Simulation summary

Within AM05, β-Ti3Au is found to have a unit-cell volume of 127.8 Å³ and a number of formula units Z of 2.
TiWGe2Si2 (F222, orthorhombic) was studied in PET-OMAD-S (machine-learned potential), where its unit-cell volume equals 343.0 Å³ and its number of formula units Z equals 4.
Within r2SCAN+D3(BJ), BiSeBr (P3m1, trigonal) is found to have a unit-cell volume of 95.03 Å³, a number of atoms in the cell of 3 and a volume per atom of 31.68 Å³.
GaAlP2 (Pmc21) was studied in LDA, where its unit-cell volume equals 159.0 Å³ and its number of formula units Z equals 2.
Within GGA-PBE, thortveitite (Sc2Si2O7) (C2/m, monoclinic) is found to have a unit-cell volume of 259.2 Å³ and a number of formula units Z of 2.
Within r²SCAN, NdNi4Al (Cmmm, orthorhombic) is found to have a unit-cell volume of 172.0 Å³, a number of atoms in the cell of 12 and a volume per atom of 14.33 Å³.
Sr2TaNbN2O4 (I4, tetragonal) was studied in LDA, where its unit-cell volume equals 253.2 Å³, its number of formula units Z equals 2 and its volume per atom equals 12.66 Å³.
Ir2B (P21/m, monoclinic) was studied in r²SCAN, where its unit-cell volume equals 74.28 Å³ and its number of formula units Z equals 2.
Within HSE, Ba3SrNb2O9 (P-3m1, trigonal) is found to have a unit-cell volume of 234.5 Å³ and a number of formula units Z of 1.
Ag3Cu (I4/mmm) was studied in r2SCAN+rVV10, where its unit-cell volume equals 124.8 Å³, its number of atoms in the cell equals 8 and its volume per atom equals 15.60 Å³.
Within r²SCAN, CsK2InF4 (Cm, monoclinic) is found to have a unit-cell volume (16 atoms) of 364.5 Å³.
Ta2MoO7 (Cm) was studied in r2SCAN+U+rVV10, where its unit-cell volume equals 821.4 Å³, its number of formula units Z equals 6 and its volume per atom equals 13.69 Å³.
Within LDA, lithium niobate-type ZnGeO3 is found to have a unit-cell volume (hexagonal axes, Z = 6) of 278.5 Å³.
Within r²SCAN, TiGe3 (Cmcm, orthorhombic) is found to have a unit-cell volume (Z = 4) of 268.3 Å³.
NiAu2CuSn4 (C2/m, monoclinic) was studied in SevenNet-l3i5 (machine-learned potential), where its unit-cell volume (Z = 2) equals 334.0 Å³.
Within r2SCAN+SOC, Pd5Se (C2/m, monoclinic) is found to have a unit-cell volume of 184.7 Å³ and a number of atoms in the cell of 12.
Within HSE, Ti5Mo4Ni (P4/mmm, tetragonal) is found to have a unit-cell volume of 151.4 Å³ and a number of formula units Z of 1.
Within PBE+D3(BJ), YTaSe2Te2 (P-6m2, hexagonal) is found to have a unit-cell volume of 157.0 Å³ and a number of atoms in the cell of 6.
Pt3C (P6322, hexagonal) was studied in LDA, where its unit-cell volume equals 103.6 Å³ and its number of atoms in the cell equals 8.
CaCdBi2 (I4/mmm, tetragonal) was studied in r2SCAN+rVV10, where its unit-cell volume (16 atoms) equals 460.8 Å³.
Ba2Mg2Sb3 (C2/m, monoclinic) was studied in r2SCAN+rVV10, where its unit-cell volume equals 952.6 Å³, its number of formula units Z equals 4 and its volume per atom equals 34.02 Å³.
Within SevenNet-0 (machine-learned potential), ScWN3 (R3c, rhombohedral) is found to have a unit-cell volume (hexagonal axes, 30 atoms) of 349.5 Å³ and a volume per atom of 11.65 Å³.
LaLuAl2O6 (P-3m1, trigonal) was studied in r²SCAN, where its unit-cell volume (10 atoms) equals 122.3 Å³.
Within GGA-PBEsol, Ba2Mg4Bi3As (Cm, monoclinic) is found to have a unit-cell volume of 630.4 Å³ and a number of formula units Z of 2.
Within r2SCAN+U, Li2Cu2TeO6 (C2/m, monoclinic) is found to have a unit-cell volume (Z = 2) of 235.0 Å³ and a volume per atom of 10.68 Å³.
Within r²SCAN, Hf4Ta2InPbB8 (P3m1, trigonal) is found to have a unit-cell volume of 206.7 Å³ and a number of atoms in the cell of 16.
Ta3Nb2S2 (I4/mmm, tetragonal) was studied in r2SCAN+rVV10, where its unit-cell volume (Z = 2) equals 238.8 Å³.
Within LDA, Ge3SSeTe (P3m1) is found to have a unit-cell volume (Z = 1) of 129.9 Å³.
BiS2 (C2/c, monoclinic) was studied in PET-OMat-S (machine-learned potential), where its unit-cell volume equals 618.2 Å³, its number of formula units Z equals 8 and its volume per atom equals 25.76 Å³.
Ga3AlSb4 (Cm) was studied in r²SCAN, where its unit-cell volume equals 464.7 Å³ and its number of atoms in the cell equals 16.
La3SnC2 (I4/mmm, tetragonal) was studied in MACE-MPA-0 (machine-learned potential), where its unit-cell volume equals 281.4 Å³, its number of atoms in the cell equals 12 and its volume per atom equals 23.45 Å³.
Within r2SCAN+rVV10, RbSb2Po4 (P-1, triclinic) is found to have a unit-cell volume (Z = 2) of 532.3 Å³ and a volume per atom of 38.02 Å³.